First-principles data

bilayer with BiITe on top of GeBi2Te4 by HSE06 with r2SCAN's spin-orbit shift -> theoretical upper sheet's gap 1.17 eV